## Zr2NiZnB2 (space group Amm2)
r2SCAN meta-GGA results
cell volume (Z = 2): 154.9 Å³

## Cs4NaCa3Br12 (space group Im-3m)
r2SCAN+rVV10 results
unit cell volume (Z = 2): 1439 Å³
volume per atom: 35.98 Å³

## Al3BP4 (space group Pmm2)
DFT-LDA results
conventional cell volume: 141.2 Å³
number of atoms in the cell: 8

## Ce<sub>2</sub>Cl<sub>3</sub>I<sub>3</sub> (space group P-6, no. 174)
r2SCAN+U results
unit-cell volume: 257.1 Å³
number of formula units Z: 1